Simulation summary

Cs3 Eu2 F9 (P-3m1, No. 164); the free ion's multiplets; free f ion's effective moment at 300 K: 3.1 μB